vdW-DF-cx run on SnSi5 (#44) finished: volume of the conventional unit cell = 272.4 Å³, number of formula units Z = 2
r²SCAN run on Sr3Al2O6 (#139) finished: volume of the conventional unit cell = 284.4 Å³, number of formula units Z = 2
PET-OMAD-S+D3(BJ) (machine-learned potential) run on ZrGe2N4 (#160) finished: volume of the conventional unit cell (hexagonal axes, 42 atoms) = 465.9 Å³, volume per atom = 11.09 Å³
rev-vdW-DF2 run on IrGe (#62) finished: volume of the conventional unit cell = 129.5 Å³, number of atoms in the cell = 8, volume per atom = 16.19 Å³